r2SCAN predicts that Mn<sub>2</sub>CoNi<sub>2</sub>PtAl<sub>2</sub> (P-4m2) has a Drude plasma frequency of 5.70 eV, a Fermi-surface rms average of v<sub>F</sub> of 7.81 ×10⁵ m/s, a ρλ of 12.6 ×10⁻¹⁶ Ω m², a minimum unscreened plasma frequency of 5.47 eV, a highest plasma frequency ω<sub>p</sub> in any direction of 6.14 eV and a ρ<sub>0λ</sub> along the best axis of 9.82 ×10⁻¹⁶ Ω m².
r2SCAN gives Y<sub>4</sub>GaAl<sub>12</sub> (Im-3m) a Drude plasma frequency of 4.12 eV, a Fermi-surface rms average of v<sub>F</sub> of 5.51 ×10⁵ m/s and a ρλ of 17.9 ×10⁻¹⁶ Ω m².
r2SCAN gives LaFe<sub>4</sub>Ge<sub>6</sub> (I-42m) a Drude plasma frequency of 0.50 eV, a Fermi-surface rms average of v<sub>F</sub> of 1.29 ×10⁵ m/s, a ρλ of 268 ×10⁻¹⁶ Ω m², a minimum unscreened plasma frequency of 0.44 eV, a highest plasma frequency ω<sub>p</sub> in any direction of 0.53 eV and a ρ<sub>0λ</sub> along the best axis of 246 ×10⁻¹⁶ Ω m².
r2SCAN gives Pd<sub>15</sub>AlSn<sub>4</sub> (P4/mmm) a Drude plasma frequency of 2.79 eV, a Fermi-surface rms average of v<sub>F</sub> of 2.91 ×10⁵ m/s, a ρλ of 22.5 ×10⁻¹⁶ Ω m², a minimum unscreened plasma frequency of 2.39 eV, a highest plasma frequency ω<sub>p</sub> in any direction of 2.96 eV and a ρ<sub>0λ</sub> along the best axis of 20.2 ×10⁻¹⁶ Ω m².
r2SCAN gives MnPt<sub>6</sub>Cu (P4/mmm) a Drude plasma frequency of 4.70 eV, a Fermi-surface rms average of v<sub>F</sub> of 3.86 ×10⁵ m/s, a ρλ of 9.70 ×10⁻¹⁶ Ω m², a minimum unscreened plasma frequency of 4.45 eV, a highest plasma frequency ω<sub>p</sub> in any direction of 4.82 eV and a ρ<sub>0λ</sub> along the best axis of 9.20 ×10⁻¹⁶ Ω m².
r2SCAN predicts that Y<sub>2</sub>Pd<sub>4</sub>SnGe<sub>3</sub> (P-4m2) has a Drude plasma frequency of 5.05 eV, a Fermi-surface rms average of v<sub>F</sub> of 5.99 ×10⁵ m/s, a ρλ of 12.2 ×10⁻¹⁶ Ω m², a minimum unscreened plasma frequency of 4.63 eV, a highest plasma frequency ω<sub>p</sub> in any direction of 5.24 eV and a ρ<sub>0λ</sub> along the best axis of 11.0 ×10⁻¹⁶ Ω m².
r2SCAN predicts that Ag<sub>2</sub>AuZn<sub>3</sub> (Fmmm) has a Drude plasma frequency of 7.03 eV, a Fermi-surface rms average of v<sub>F</sub> of 11.8 ×10⁵ m/s, a ρλ of 12.2 ×10⁻¹⁶ Ω m², a minimum unscreened plasma frequency of 6.60 eV, a highest plasma frequency ω<sub>p</sub> in any direction of 7.33 eV and a ρ<sub>0λ</sub> along the best axis of 11.6 ×10⁻¹⁶ Ω m².
r2SCAN gives Nb2Ga (P42/mnm) a Drude plasma frequency of 2.21 eV, a Fermi-surface rms average of v<sub>F</sub> of 2.18 ×10⁵ m/s, a ρλ of 24.8 ×10⁻¹⁶ Ω m², a minimum unscreened plasma frequency of 2.17 eV, a highest plasma frequency ω<sub>p</sub> in any direction of 2.28 eV and a ρ<sub>0λ</sub> along the best axis of 24.7 ×10⁻¹⁶ Ω m².
r2SCAN predicts that Ti<sub>2</sub>AlC MAX phase (P6<sub>3</sub>/mmc) has a Drude plasma frequency of 3.95 eV, a Fermi-surface rms average of v<sub>F</sub> of 5.18 ×10⁵ m/s, a ρλ of 16.7 ×10⁻¹⁶ Ω m², a minimum unscreened plasma frequency of 2.23 eV, a highest plasma frequency ω<sub>p</sub> in any direction of 4.57 eV and a ρ<sub>0λ</sub> along the best axis of 12.4 ×10⁻¹⁶ Ω m².
r2SCAN gives YBi<sub>2</sub>O<sub>4</sub>Se (P4/mmm) a Drude plasma frequency of 2.13 eV, a Fermi-surface rms average of v<sub>F</sub> of 3.80 ×10⁵ m/s, a ρλ of 49.9 ×10⁻¹⁶ Ω m², a minimum unscreened plasma frequency of 0.38 eV, a highest plasma frequency ω<sub>p</sub> in any direction of 2.59 eV and a ρ<sub>0λ</sub> along the best axis of 33.9 ×10⁻¹⁶ Ω m².
r2SCAN gives Ni3SnSe2S2 (C2) a Drude plasma frequency of 0.98 eV, a Fermi-surface rms average of v<sub>F</sub> of 1.46 ×10⁵ m/s, a ρλ of 82.6 ×10⁻¹⁶ Ω m², a minimum unscreened plasma frequency of 0.77 eV, a highest plasma frequency ω<sub>p</sub> in any direction of 1.26 eV and a ρ<sub>0λ</sub> along the best axis of 57.9 ×10⁻¹⁶ Ω m².
r2SCAN gives CaCu (Cmcm) a Drude plasma frequency of 5.00 eV, a Fermi-surface rms average of v<sub>F</sub> of 6.60 ×10⁵ m/s, a ρλ of 13.9 ×10⁻¹⁶ Ω m², a minimum unscreened plasma frequency of 4.00 eV, a highest plasma frequency ω<sub>p</sub> in any direction of 6.22 eV and a ρ<sub>0λ</sub> along the best axis of 9.52 ×10⁻¹⁶ Ω m².
r²SCAN+rVV10 gives Cr2GeTe6 (P-31m) a Drude plasma frequency of 2.46 eV, a Fermi-surface rms average of v<sub>F</sub> of 3.57 ×10⁵ m/s, a ρλ of 31.3 ×10⁻¹⁶ Ω m², a minimum unscreened plasma frequency of 2.42 eV, a highest plasma frequency ω<sub>p</sub> in any direction of 2.49 eV and a ρ<sub>0λ</sub> along the best axis of 30.3 ×10⁻¹⁶ Ω m².
r2SCAN gives PrPt5 (P6/mmm) a Drude plasma frequency of 4.97 eV, a Fermi-surface rms average of v<sub>F</sub> of 5.16 ×10⁵ m/s, a ρλ of 10.8 ×10⁻¹⁶ Ω m², a minimum unscreened plasma frequency of 4.31 eV, a highest plasma frequency ω<sub>p</sub> in any direction of 6.09 eV and a ρ<sub>0λ</sub> along the best axis of 7.30 ×10⁻¹⁶ Ω m².
r²SCAN+rVV10 gives Sc<sub>5</sub>HfSb<sub>6</sub> (C2/m) a Drude plasma frequency of 3.29 eV, a Fermi-surface rms average of v<sub>F</sub> of 6.59 ×10⁵ m/s, a ρλ of 30.4 ×10⁻¹⁶ Ω m², a minimum unscreened plasma frequency of 3.24 eV, a highest plasma frequency ω<sub>p</sub> in any direction of 3.34 eV and a ρ<sub>0λ</sub> along the best axis of 29.3 ×10⁻¹⁶ Ω m².
r2SCAN predicts that Sr2EuMoO6 (P21/c) has a Drude plasma frequency of 0.75 eV, a Fermi-surface rms average of v<sub>F</sub> of 1.01 ×10⁵ m/s, a ρλ of 113 ×10⁻¹⁶ Ω m², a minimum unscreened plasma frequency of 0.72 eV, a highest plasma frequency ω<sub>p</sub> in any direction of 0.79 eV and a ρ<sub>0λ</sub> along the best axis of 105 ×10⁻¹⁶ Ω m².